Calculated properties

Q: What does r2SCAN+rVV10 give for RbNiPuSe3 (P21/m)?
A: The magnetic moment is 0.00 μB per formula unit.

Task: estimate the DFT (r2SCAN) result for Na1 O3 W1 (Pm$\bar{3}$m).
Answer: magnetic moment per formula unit 0.00 μB

Q: What does DFT (r2SCAN) give for Eu1 Na1 Os4 P4 (Cmmm)?
A: The net magnetic moment is 6.77 μB per formula unit.

Q: What does hybrid DFT (HSE06) give for B1 Be30 Cu1 Se32 (Pmm2)?
A: The total magnetic moment is 0.00 μB per formula unit.

Q: What does DFT (r2SCAN) give for Sc2ZrTiCu8 (I4/mmm) (remark: another spin order may be lower)?
A: The total magnetic moment is 0.97 μB/formula unit.

Task: estimate the DFT-PBEsol result for Ti2Sn3 (P4/m).
Answer: total magnetic moment per formula unit 0.00 μB

Q: What does r2SCAN+D3(BJ)-ATM give for Br1 Cl2 Cs1 Cu1 (Cmcm) (remark: another spin order may be lower)?
A: The net moment per formula unit is 1.0 μB.

Task: estimate the rVV10 result for Ge3 Zr5 (P6$_{3}$/mcm).
Answer: net magnetic moment 0.00 μB per formula unit

Q: What does r2SCANh give for Gd2 O3 (R$\bar{3}$c) (remark: other calculations of this phase find no net moment)?
A: The magnetic moment is 14.0 μB/formula unit.

Q: What does DFT (r2SCAN) give for Ge1 O16 Si7 (P3$_{1}$21)?
A: The total spin moment per formula unit is 0.00 μB.

Q: What does DFT (r2SCAN) give for Sr2Cu2IrO5 (P-1)?
A: The net moment is 0.00 μB/formula unit.

Q: What does DFT (r2SCAN) give for Ba3 Mg1 (Cmcm)?
A: The magnetic moment is 0.22 μB/formula unit.

Q: What does r2SCAN+rVV10 give for Co2 O4 Zn1 (Fd$\bar{3}$m)?
A: The total spin moment is 0.00 μB per formula unit.

Task: estimate the DFT (r2SCAN) result for Nd1 O6 Ta2 (Pmma) (remark: 4f moments left out; the magnetic order is undecided).
Answer: magnetic moment per formula unit 0.48 μB

Q: What does OFR2 give for NiAs-type MnAs (remark: the magnetic order is undecided)?
A: The magnetic moment is 3.1 μB per formula unit.

Q: What does DFT (r2SCAN) give for B1 Sc3 Sn4 (C2) (remark: the magnetic order is undecided)?
A: The magnetic moment per formula unit is 0.05 μB.